Within PBEsol+DMFT, Mn4Ni5 (I4/mmm) (remark: not the ground state) is found to have a largest paramagnetic-state d-shell local moment at long times of 3.233 Bohr magnetons and a maximum equal-time d-shell moment of 3.464 Bohr magnetons.
The (111) surface of Y2FeGa6 (Fm-3m) (14.8 Å film) was studied in PBEsol+DMFT, where its largest paramagnetic-state d-shell local moment at long times equals 1.366 Bohr magnetons, its maximum equal-time d-shell moment equals 2.078 Bohr magnetons and its quasiparticle mass enhancement equals 2.212.
Within PBEsol+DMFT, YZnNiSn2 (I-4m2) is found to have a largest paramagnetic-state d-shell local moment at long times of 0.028 Bohr magnetons, a maximum equal-time d-shell moment of 0.929 Bohr magnetons and a quasiparticle mass enhancement of 1.116.
CrPt (P4/mmm) was studied in PBEsol+DMFT, where its largest paramagnetic-state d-shell local moment at long times equals 2.002 Bohr magnetons and its maximum equal-time d-shell moment equals 2.804 Bohr magnetons.
Within PBEsol+DMFT, Zr2VC (P63/mmc) is found to have a largest paramagnetic-state d-shell local moment at long times of 2.105 Bohr magnetons and a maximum equal-time d-shell moment of 2.756 Bohr magnetons.
Substitutional oxygen on the chlorine site in cubic perovskite thallium manganese trichloride (1 in 18) was studied in PBEsol+DMFT, where its largest paramagnetic-state d-shell local moment at long times equals 4.852 Bohr magnetons and its maximum equal-time d-shell moment equals 4.866 Bohr magnetons.
Within PBEsol+DMFT, HfCoAl2 (Cmcm) is found to have a largest paramagnetic-state d-shell local moment at long times of 0.078 Bohr magnetons, a maximum equal-time d-shell moment of 1.364 Bohr magnetons and a quasiparticle mass enhancement of 1.147.
Within PBEsol+DMFT, CrNi6Sn (P4/mmm) (+2% uniaxial strain along [001], other dimensions held) is found to have a largest paramagnetic-state d-shell local moment at long times of 2.291 Bohr magnetons and a maximum equal-time d-shell moment of 2.936 Bohr magnetons.
CoAg3Al3 (R3m) was studied in PBEsol+DMFT, where its largest paramagnetic-state d-shell local moment at long times equals 0.589 Bohr magnetons, its maximum equal-time d-shell moment equals 1.493 Bohr magnetons and its quasiparticle mass enhancement equals 1.675.
MnFe4Pt3 (Pm) (-1% biaxial strain in the (001) plane) was studied in PBEsol+DMFT, where its largest paramagnetic-state d-shell local moment at long times equals 2.365 Bohr magnetons and its maximum equal-time d-shell moment equals 2.854 Bohr magnetons.
Within PBEsol+DMFT, a neutral Pb-on-Fe antisite in Ba3Fe2PbO9 (P-3m1) (30-atom cell) is found to have a largest paramagnetic-state d-shell local moment at long times of 3.977 Bohr magnetons and a maximum equal-time d-shell moment of 4.107 Bohr magnetons.
Cu2Sb2S5 (C2/m) was studied in PBEsol+DMFT, where its largest paramagnetic-state d-shell local moment at long times equals 0.026 Bohr magnetons, its maximum equal-time d-shell moment equals 0.450 Bohr magnetons and its quasiparticle mass enhancement equals 1.011.